Computed values

At the r²SCAN level, rhombohedral Sc4Ni2RhCu intermetallic (R-3m, #166) shows an electrons per atom (filled shells, Cu 3d) of 9.7 and a band centre from the Fermi level (filled shells, Cu 3d) of -3.45 eV.
According to r²SCAN, trigonal LiAg(BF4)2 (P-3m1, #164) has a shear modulus of 16.6 GPa, a Young's modulus of 43.7 GPa, a Poisson ratio of 0.32, a density of 3.35 g/cm³, a hydrostatic bulk modulus of 37.7 GPa and a universal anisotropy index of 0.33.
At the r²SCAN level, hexagonal Ba2Mg6Ag3 intermetallic (P-62m, #189) shows an absorption of a small sphere in water (400 to 700 nm) of 27 μm²/μm³ and an absorption of a small sphere in water (700 to 1350 nm) of 3.4 μm²/μm³.
At the r2SCAN shifted to the HSE06 gap level, rhombohedral Li8PuS6 (lithium plutonium sulfide) (R-3, #148) shows a calculated onset above band gap of 0.11 eV, an onset of direct absorption at 10 per μm of 3.03 eV, a direct absorption at 589 nm of 0.00 per μm and an efficiency of an ideal solar cell 0.5 μm thick by direct absorption of 16.1 %.
At the PBEsol+DMFT level, hexagonal Hf6FeAs2 (hafnium iron arsenide) (P-62m, #189) shows a largest lasting moment of a d shell in the paramagnet of 0.311 μB, a largest instantaneous moment of a d shell of 1.746 μB and a mass enhancement of the quasiparticles of 1.100.
At the r²SCAN level, rhombohedral NiCu6Zn12 intermetallic (R-3, #148) shows an interband ε2 (0.5 eV) of 84, an interband ε2 (0.75 eV) of 48, an interband ε2 (1 eV) of 36, an interband ε2 (1.25 eV) of 32, an interband ε2 (1.5 eV) of 29 and an interband ε2 (2 eV) of 30.
At the r²SCAN level, ZnAu2F8 (P21/c) shows a highest mode slope of 3.5 cm-1/GPa, a highest mode Gruneisen parameter of 0.13, a least Gruneisen parameter of modes from 50 cm-1 of -0.2 and a bulk modulus of 24 GPa.
At the Boltzmann equation in r2SCAN+U level, orthorhombic CuPd3O4 (copper palladium oxide) (Pmna, #53) (temperature: 300) (remark: without scattering by spins) shows a mean lattice thermal conductivity in r2SCAN+U at 300 K of 56.5 W/(m K), a lattice thermal conductivity in its worst direction at 300 K by the Boltzmann equation in r2SCAN+U of 51.18 W/(m K) and a ratio of the best direction's lattice thermal conductivity to the worst's at 300 K by the Boltzmann equation in r2SCAN+U of 1.16.
At the BEEF-vdW level, rhombohedral Ti2Co3Ga intermetallic (R-3m, #166) (remark: doubtful: it includes the strain energy of another functional's geometry) shows a formation energy of -0.31 eV per atom.
At the r2SCAN+rVV10 with HSE06 band edges level, the BaTiSi3O9(0001)/ScPO4(100) heterojunction shows a valence offset (film less substrate) of 1.06 eV and a conduction offset (film less substrate) of -0.58 eV.
At the r2SCAN+rVV10 level, Fm-3m SnF3(110) on P3121 Te(10-10) shows a work of separation of 0.26 J/m², a shortest distance across of 3.03 Å and an interface dipole of 0.40 eV.
According to HSE06, the (F_i + F_O) complex in bixbyite indium(III) oxide (Ia-3, #206) (remark: shallow levels aren't counted) has a highest stable charge of 1 e and a lowest stable charge of 0 e.
According to MACE-MPA-0 (machine-learned potential), monoclinic Pt6Mn5Al intermetallic (C2/m, #12) (remark: not the ground state) has a formation energy of -0.39 eV per atom.
According to r²SCAN, rhombohedral Na3Cr3SiSe8 (R-3m, #166) has an energy above hull of 19 meV/atom, a cohesive energy of 3.54 eV/atom and a density of 4.51 g/cm³.
At the r²SCAN level, hexagonal Zr6RhAs2 (zirconium rhodium arsenide) (P-62m, #189) shows an electrons per atom (filled shells, As 4p) of 3.8 and a band centre from the Fermi level (filled shells, As 4p) of -3.82 eV.
At the r²SCAN level, a PdGa/diamond(001) stack shows an interface energy of 4.16 J/m².
At the WC level, tetragonal Pd6AuAg intermetallic (P4/mmm, #123) (on the lattice of Pd6AuCu) (remark: doubtful) shows a density of states within about 0.2 eV of the Fermi level of 1.025 states/eV per atom.
According to r²SCAN, Sb-121 Moessbauer spectrometry of tetragonal Sr2NiCu3Sb4 (strontium nickel copper antimonide) (P-4m2, #115) has a mean isomer shift against InSb of 0.29 mm/s.
According to r2SCAN+rVV10 with HSE06 band edges, the point defect F_Te in orthorhombic Zn5Te4S (Imm2, #44) (site 4d at 0 0.3 0.29, in the growth that favours it most) has a formation energy with Fermi level at valence band top (charge +1) of 0.69 eV, a formation energy with Fermi level at valence band top (charge 0) of 2.27 eV and a formation energy with Fermi level at valence band top (charge -1) of 2.92 eV.
According to r2SCAN shifted to the HSE06 gap, EuSc(BO3)2 (R-3) has a refractive index at long wavelengths of 1.83, an electronic permittivity of 3.35, a refractive index at 589 nm of 1.89, a birefringence at long wavelengths of 0.117, a birefringence at 589 nm of 0.153 and a Abbe number of 14.
According to r2SCAN+U, huntite-type TbCr3(BO3)4 (remark: 4f levels left out) has an energy above hull of 12 meV/atom, a density of 4.70 g/cm³ and a net moment without 4f moments of 9 μB per formula unit.
According to r²SCAN, orthorhombic Ca3Ag3Ga8 intermetallic (Immm, #71) has a mean Bader charge (Ca) of 1.37 e, a mean Bader charge (Ag) of -0.42 e and a mean Bader charge (Ga) of -0.36 e.
At the r2SCAN+rVV10 level, tetragonal In3SbSe2 (I4/mmm, #139) shows a states at the Fermi level per eV per atom of its element (In 5s) of 0.22, a states at the Fermi level per eV per atom of its element (In 5p) of 0.13, a states at the Fermi level per eV per atom of its element (Sb 5s) of 0.028, a states at the Fermi level per eV per atom of its element (Sb 5p) of 0.24 and a states at the Fermi level per eV per atom of its element (Se 4p) of 0.21.
At the r²SCAN level, trigonal Sc3PdPt2 intermetallic (P-3m1, #164) shows an absorption of a small sphere in water (400 to 700 nm) of 32 μm²/μm³ and an absorption of a small sphere in water (700 to 1350 nm) of 5.4 μm²/μm³.